DFT results

- Dy(10-10) contact to GaAs(100): r²SCAN+rVV10 with HSE06 band edges (remark: this method failed a lab check: a barrier's change between two metals on one substrate; 4f levels left out) electron barrier 0.697 eV, hole barrier 0.608 eV; vs measured: Dy on GaAs: Schottky barrier for electrons = 0.85 eV (single crystal, (100) face, n-type, I-V)
- Y/Ga2AsP(110) metal-semiconductor junction: r²SCAN with HSE06 band edges (remark: this method failed a lab check: a barrier's change between two contacts on one III–V crystal; this method failed a lab check: a barrier's change between two nitrides or other such compounds on Si or Ge) electron barrier 1.15 eV, hole barrier 0.65 eV
- Fm-3m Pt(100) on Cmce Ba2PdF6(100): r²SCAN+rVV10 with HSE06 band edges (remark: this method failed a lab check: a barrier's change between two metals on one substrate) electron barrier 1.20 eV, hole barrier 2.83 eV
- HfC(100) contact to BAs(110): r²SCAN+rVV10 with HSE06 band edges (remark: this method failed a lab check: a barrier's change between two metals on one substrate) electron barrier 1.62 eV, hole barrier 0.134 eV
- MgB2(0001) contact to SnSe2(0001), coincidence cell 2: r²SCAN+rVV10 with HSE06 band edges (remark: this method failed a lab check: a barrier's change between two metals on one substrate) electron barrier 0.150 eV, hole barrier 1.12 eV
- NbTe2/SiGe(110) metal-semiconductor junction: r²SCAN with HSE06 band edges (remark: this method failed its lab check) electron barrier 0.65 eV, hole barrier 0.38 eV
- CuAl2(110) contact to InGaZnO4(11-20): r²SCAN+rVV10 with HSE06 band edges (remark: this method failed a lab check: a barrier's change between two metals on one substrate) electron barrier -0.14 eV, hole barrier 3.13 eV
- BaSi6 on Si(001), with segregated B: r²SCAN with HSE06 band edges (remark: this method failed its lab check) electron barrier 0.81 eV, hole barrier 0.31 eV
- Im-3m Fe(110) on F-43m SiC(110): r²SCAN+rVV10 with HSE06 band edges (remark: this method failed a lab check: a barrier's change between two metals on one substrate) electron barrier 0.49 eV, hole barrier 1.73 eV
- Al/InGaP2(110) metal-semiconductor junction: r²SCAN with HSE06 band edges (remark: this method failed a lab check: a barrier's change between two contacts on one III–V crystal; this method failed a lab check: a barrier's change between two nitrides or other such compounds on Si or Ge) electron barrier 0.832 eV, hole barrier 0.901 eV
- La10Si8O3(10-10) contact to LiCoO2(0001): r²SCAN+rVV10 with HSE06 band edges (remark: this method failed a lab check: a barrier's change between two metals on one substrate) electron barrier 0.72 eV, hole barrier 3.53 eV
- RuAl/GaN(000-1) metal-semiconductor junction: r²SCAN with HSE06 band edges (remark: this method failed its lab check) electron barrier 1.24 eV, hole barrier 1.92 eV
- PtPb4/O-terminated diamond(001) metal-semiconductor junction: r²SCAN with HSE06 band edges (remark: this method failed its lab check) electron barrier 3.03 eV, hole barrier 2.27 eV
- LuRh2(111) contact to La2SiO5(010): r²SCAN+rVV10 with HSE06 band edges (remark: this method failed a lab check: a barrier's change between two metals on one substrate) electron barrier 1.74 eV, hole barrier 4.51 eV
- YPt2/AlGaN2(0001) metal-semiconductor junction: r²SCAN with HSE06 band edges (remark: this method failed its lab check) electron barrier 2.90 eV, hole barrier 1.29 eV
- YH2/3C-SiC(001) metal-semiconductor junction: r²SCAN with HSE06 band edges (remark: this method failed its lab check) electron barrier 0.46 eV, hole barrier 1.77 eV
- Rh(001) on BiOCl(001): r²SCAN+rVV10 with HSE06 band edges electron barrier 0.13 eV
- a-Mg0.9Sm0.1O1.05/Si3Ge gate stack: r²SCAN with hybrid band edges (remark: a learned potential made the glass; this method failed its lab check; 4f levels left out) electron barrier 1.698 eV, hole barrier 3.036 eV
- Ni2In3(10-10) contact to AlAs(110): r²SCAN+rVV10 with HSE06 band edges (remark: this method failed a lab check: a barrier's change between two metals on one substrate) electron barrier 0.89 eV, hole barrier 1.09 eV
- V/BAs(001) metal-semiconductor junction: r²SCAN with HSE06 band edges (remark: this method failed a lab check: a barrier's change between two contacts on one III–V crystal; this method failed a lab check: a barrier's change between two nitrides or other such compounds on Si or Ge) electron barrier 0.846 eV, hole barrier 0.915 eV
- WN(10-10) contact to AlInAs2(112) [zincblende (110)]: r²SCAN+rVV10 with HSE06 band edges (remark: this method failed a lab check: a barrier's change between two metals on one substrate) electron barrier 0.65 eV, hole barrier 0.75 eV
- Ir2Si/Si(111) metal-semiconductor junction, with La segregated at the interface: r²SCAN with HSE06 band edges (remark: this method failed its lab check) electron barrier 0.72 eV, hole barrier 0.40 eV
- Se substituting for As at the TiN(001)/In0.5Ga0.5As(001) interface, 1.44×10¹⁴ per cm²: HSE06 hybrid DFT (remark: the Fermi level reaches a band edge; an idealized interface; the same calculation in r2SCAN failed its lab check on Si and Ge) electron barrier -0.03 eV, hole barrier 0.66 eV
- LaPd3/6H-SiC(000-1) metal-semiconductor junction: r²SCAN with HSE06 band edges (remark: this method failed its lab check) electron barrier 2.07 eV, hole barrier 0.84 eV
- Ti(0001)/ML PdSe2: r²SCAN+rVV10 with HSE06 band edges (remark: the sheet didn't stay whole; this method failed a lab check: a barrier's change between two contacts, against spectra) electron barrier 1.08 eV, hole barrier 1.17 eV
- MoSi2 on Si(111), with segregated N: r²SCAN with HSE06 band edges (remark: this method failed its lab check) electron barrier 0.68 eV, hole barrier 0.43 eV
- Pm-3m BaMoO3(110) on F-43m ZnSe(110): r²SCAN+rVV10 with HSE06 band edges (remark: this method failed a lab check: a barrier's change between two metals on one substrate) electron barrier 0.572 eV, hole barrier 1.77 eV
- Sr2Nb5O9(001) contact to CaO(100): r²SCAN+rVV10 with HSE06 band edges (remark: this method failed a lab check: a barrier's change between two metals on one substrate) electron barrier 2.34 eV, hole barrier 2.97 eV
- Ti5Si3 on Si(110), with segregated In: r²SCAN with HSE06 band edges (remark: this method failed its lab check) electron barrier 0.31 eV, hole barrier 0.81 eV
- Zr substituting for Ni at the NiSi0.5Ge0.5(010)/Si0.5Ge0.5(001) interface, 1.62×10¹⁴ per cm²: HSE06 hybrid DFT (remark: another sort of site lies lower; a lone dopant may differ; an idealized interface; the same calculation in r2SCAN failed its lab check) electron barrier 0.54 eV, hole barrier 0.38 eV
- Au(111) on PbF2(111) (fluorite structure): r²SCAN+rVV10 with HSE06 band edges electron barrier 3.06 eV
- V3Ir/Si(001) metal-semiconductor junction: r²SCAN with HSE06 band edges (remark: this method failed its lab check) electron barrier 0.58 eV, hole barrier 0.53 eV